Computed values

[r2SCAN meta-GGA] Al4Ag8Y (I4/mmm): unscreened Drude plasma energy = 4.75 eV, lowest principal unscreened plasma frequency = 4.62 eV, lowest plasmon frequency = 10.65 eV, −ε_1/ε_2 at 633 nm = 0.76, α_s (opaque sample) = 33 %, luminous transmittance of a 10 nm thick film = 31 %
[r2SCAN meta-GGA] Al8Zn3Ir2 (Cmmm): unscreened Drude plasma energy = 5.32 eV, lowest principal unscreened plasma frequency = 4.59 eV, lowest plasmon frequency = 16.75 eV, −ε_1/ε_2 at 633 nm = 0.04, α_s (opaque sample) = 36 %, luminous transmittance of a 10 nm thick film = 28 %